Computed values

Calculations on tetragonal Hf-Ir-Ga compound HfIr2Ga [I4/mmm] with MACE-MPA-0 (machine-learned potential) yield a lowest optical phonon at the zone centre (negative if imaginary) of 86.52 cm⁻¹.